Computed values

1. orthorhombic PaNiSn (Pnma): r²SCAN density 11.02 g/cm³, energy above competing phases 123 meV/atom, cohesive energy 5.13 eV/atom
2. rock-salt BaO (Fm-3m): r²SCAN net moment 0.0 μB/atom
3. orthorhombic Na2Pd3Ge5 (Ibam): a learned potential, quasi-harmonic to first order, on a structure that the potential relaxed and DFT didn't mean linear thermal expansion at 300 K by a learned potential 14.8 10⁻⁶/K, mean Grüneisen parameter at 300 K by a learned potential 1.67, thermal pressure coefficient at 300 K by a learned potential 3.64 MPa/K, thermal expansion along a at 300 K by a learned potential 13.7 10⁻⁶/K, thermal expansion along b at 300 K by a learned potential 3.1 10⁻⁶/K, thermal expansion along c at 300 K by a learned potential 27.7 10⁻⁶/K
4. orthorhombic MnNiIr (Imm2): GGA-PBE energy of formation -0.1 eV/atom
5. zinc-blende GaSb (F-43m), +2.25% uniaxial strain along [111]: GGA-PBEsol bulk modulus 49 GPa; vs experiment: unstrained GaSb (zincblende, F-43m): bulk modulus 56 GPa
6. fluorite CaF2, +1% uniaxial strain along [001]: HSE06@PBE calculated smallest direct gap 9.725 eV; vs experiment: unstrained CaF2 (fluorite, Fm-3m): smallest direct gap 11.7 eV (single crystal, Γ15-Γ1 interband transition, above exciton peak, reflection spectra)
7. RbTl2TaSe4 (I-42m): HSE calculated least direct gap 3.00 eV
8. antipolar orthorhombic HfO2: r²SCAN energy of formation -3.8 eV/atom; vs experiment: HfO2 (phase not stated): formation enthalpy -273.6 kcal/mol, or -3.955 eV/atom (298.15 K, combustion calorimetry)
9. LiMnInS3 (R3m): r²SCAN largest atomic moment 4.10 μB, magnetisation 0.00 T, lead of parallel spins over the best other order -144 meV per magnetic atom
10. tetragonal CuZn2GaS4 (I-42m): r²SCAN net moment 0.0 μB/atom
11. triclinic NbP5O15 (P1): HSE06, on the structure from r2SCAN, of the electrons alone, at long wavelengths refractive index in HSE06 1.639, birefringence in HSE06 0.094
12. T′-phase Sm2CuO4: r²SCAN (remark: 4f moments left out) net moment 0.0 μB/atom
13. tetragonal Mn3O4Br (P4/nmm): GGA-PBE energy of formation -1.5 eV/atom
14. half-Heusler MgPtSb (F-43m): GGA-PBEsol density 9.180 g/cm³, mean distance to the nearest neighbour 2.716 Å, lattice constant a 6.273 Å, mean distance from the Mg site to its 4 nearest neighbours 2.716 Å; vs experiment: a = 6.263 Å (filled zincblende type)
15. monoclinic Sr2AgNbO6 (P2_1/c): r²SCAN density 5.85 g/cm³, cohesive energy 5.36 eV/atom, states at Fermi level 0.269 per eV per atom
16. tetragonal ZrF2 (I4/mmm): r²SCAN volume 13 Å³/atom
17. orthorhombic K2Na2SiSe4 (Ibam): r2SCAN+rVV10 energy of formation -1.2 eV/atom
18. K2NaP (P63/mmc): r²SCAN electronic permittivity by r2SCAN 5.62
19. rhombohedral ZrBrCl (R3m): HSE calculated least direct gap 2.00 eV
20. trigonal Cs2SnCl6 (P-3m1): GGA-PBE net moment 0.0 μB/atom
21. rock-salt MgSe (Fm-3m): LDA calculated band gap 1.7 eV; vs experiment: MgSe (zincblende, F-43m): band gap 4.0 eV
22. cubic YMgHgCd (F-43m): r²SCAN phonon-limited resistivity at 300 K along the best direction in r2SCAN 11.71 μΩ cm, ratio of the highest to the lowest resistivity by direction in r2SCAN 1, phonon-limited resistivity at 77 K by Ziman's formula in r2SCAN 2.41 μΩ cm, rise of the phonon-limited resistivity with temperature at 300 K in r2SCAN 0.35 % per K, Drude lifetime of the electrons at 300 K in r2SCAN 13.7 fs, plasma energy in r2SCAN 5.53 eV
23. orthorhombic ZnAlPSe (Pmc2_1): r²SCAN net moment 0.0 μB/atom
24. trigonal MoRu (P-3m1): PET-OMat-S (machine-learned potential) energy of formation 0.1 eV/atom